Simulation summary

| Formula | Space group | System | Theory | Remark | Result |
|---|---|---|---|---|---|
| a-Mo–Si–N (36 at.% Mo, 17 at.% Si and 47 at.% N) | - | - | r2SCAN | a learned potential made the glass | Kubo-Greenwood resistivity at 300 K 532 μΩ cm |
| Al0.625Mo0.375P | F-43m | random alloy | r2SCAN | The cell didn't keep the structure that is given, since its atoms lie 0.36 Å (rms) from their sites, so its values are those of a distorted form | formation energy -0.4 eV per atom |
| Li$_{4}$HgAs$_{2}$ | R$\bar{3}$m, no. 166 | - | r2SCAN | - | electron mass (in the ab plane) 0.50 m_e; electron mass (along c) 0.46 m_e |
| La$_{2}$CeYN$_{4}$ | P2/m, no. 10 | - | r2SCAN | - | field gradient Vzz (Y) 2.42 ×10²¹ V/m²; field gradient's asymmetry (Y) 0.40 |